Computed values

crystal  symmetry  system  theory  remark  result
Au2Rb3I  I4/mmm  -  DFT-r2SCAN  -  r²SCAN bandgap excluding SOC 3.05 eV
TaTi5AlMnO16  Cmm2  -  r2SCAN+U  -  mean atomic volume 10.3 Å³/atom
rutile (titanium dioxide)  -  C interstitial  DFT-HSE06  -  transition level (4+/3+) above Ev 2.96 eV; transition level (4+/3+) below Ec 0.45 eV
I4/mmm Pt2Si(101) on C2/m As2Te3(001)  -  -  r2SCAN+rVV10  -  shortest distance across the interface 2.42 Å; interfacial dipole 0.78 eV
MgAgAsO4  I-4  N at the O position  DD-RSH-CAM  further charges may be stable  acceptor level (0/1−) above Ev 4.07 eV; acceptor level (0/1−) below Ec 2.09 eV
SnAg5  Cmmm  -  SevenNet-l3i5 (machine-learned potential)  -  mean atomic volume 19.0 Å³/atom
P213 RuSi(100) grown on Fm-3m MgO(100)  -  -  r2SCAN+rVV10  -  work of separation per unit area 0.87 J m-2; shortest distance across the interface 1.87 Å; interfacial dipole 1.91 eV
AuYSrS3  P21/m  -  r2SCAN shifted to the HSE06 gap  -  calculated energy difference ΔE (absorption onset minus band gap) 0.02 eV; direct optical absorption onset E_onset at 10 μm⁻¹ 3.32 eV; α_direct at λ = 589 nm 5.3 per μm; ideal solar cell efficiency for a 0.5 μm thick absorber with direct absorption only 20.9 %